According to r²SCAN, YCoO3 in Cc has a volume of the conventional unit cell (Z = 12) of 736.2 Å³ and a volume per atom of 12.27 Å³.

At the r²SCAN level, 6H-BaRuO3 in P63/mmc shows a volume of the conventional unit cell of 403.5 Å³ and a number of atoms in the cell of 30.

According to PET-OMat-S+D3(BJ) (machine-learned potential), Ta3NbSe16I2 in F222 has a volume of the conventional unit cell (88 atoms) of 2230 Å³.

At the r2SCAN+rVV10 level, K2NaAgAl4S8 in P21/c shows a volume of the conventional unit cell of 1443 Å³ and a number of formula units Z of 4.

According to r²SCAN, W2IrPtNi2 in P4mm has a volume of the conventional unit cell (6 atoms) of 82.14 Å³ and a volume per atom of 13.69 Å³.

According to MACE-MPA-0 (machine-learned potential), LaMn2SiN in Cmcm has a volume of the conventional unit cell of 291.4 Å³, a number of formula units Z of 4 and a volume per atom of 14.57 Å³.

At the EAM (force field) level, Ta2Co3Au2 in R-3m shows a volume of the conventional unit cell (hexagonal axes, Z = 3) of 322.7 Å³ and a volume per atom of 15.37 Å³.

According to r²SCAN, ScCo3B2 in P6/mmm has a volume of the conventional unit cell (6 atoms) of 60.54 Å³.

At the HSE06 level, CaV2O4 in I41/amd shows a volume of the conventional unit cell (28 atoms) of 335.4 Å³ and a volume per atom of 11.98 Å³.

According to vdW-DF2, orthorhombic SiSe2 has a volume of the conventional unit cell (12 atoms) of 376.0 Å³.

According to PBEsol, In2AlSb3 in Fmmm has a volume of the conventional unit cell (Z = 4) of 626.1 Å³.

According to PBE, Cd7Sb in P4/mmm has a volume of the conventional unit cell (Z = 1) of 192.7 Å³.